DFT results

| crystal | space group | theory | split-off energy Δ_so [eV] | valence-band spin splitting [meV] | valence-band spin-splitting strength α_v [eV Å] | energy separation of the spin-split conduction bands [meV] |
|---|---|---|---|---|---|---|
| orthorhombic ordered CdTe0.25Se0.75 | Pmm2, no. 25 | r2SCAN + spin-orbit coupling | 0.50 | 0.00 | 0.11 | 0.00 |